DFT results

Compound	Space group	Functional	Result
RhGa3	Pm-3m	PBE	conventional cell volume 62.27 Å³; number of atoms in the cell 4
cubic palladium antimonide	F-43m	PET-OMat-S (machine-learned potential)	conventional cell volume 217.1 Å³; number of atoms in the cell 8
trigonal ordered Al0.5Ga0.5N	P3m1	PBE	conventional cell volume 44.80 Å³; number of atoms in the cell 4
monoclinic Ba2Te7O16	C2	HSE06	conventional cell volume 930.0 Å³; number of atoms in the cell 50
monoclinic CuAlSn2P4	Pc	r2SCAN+rVV10	conventional cell volume (16 atoms) 349.0 Å³; volume per atom 21.81 Å³
cubic MgPd3B	Pm-3m	r²SCAN	conventional cell volume (Z = 1) 71.80 Å³
tetragonal Ag3Hg2In3Te8	P-4	r2SCAN+rVV10	conventional cell volume 541.3 Å³; number of formula units Z 1
rhombohedral Mg2Ru5Sb3	R-3m	r²SCAN	conventional cell volume (hexagonal axes, Z = 3) 468.3 Å³